## Cr5Fe3 in Cmmm
r2SCAN results
remark: doubtful
density of states within about 0.2 eV of the Fermi energy: 0.588 states/eV per atom
spin polarisation near the Fermi level: 38.29 %
G_Hill: 96.62 GPa
Hill-averaged Young's modulus: 224.1 GPa
highest spin moment of any atom: 2.863 Bohr magnetons
Poisson's ratio (Voigt–Reuss–Hill average): 0.160

## A15 V3Pd in Pm-3n, +1.5% uniaxial strain along [111], other dimensions held
r²SCAN+D3(BJ)+SOC results
density of states within about 0.2 eV of the Fermi energy: 1.492 states/eV per atom
energy relative to the unstrained structure: 2.890 meV atom⁻¹
longitudinal stress in uniaxial tension (+) or compression (−): 4.548 GPa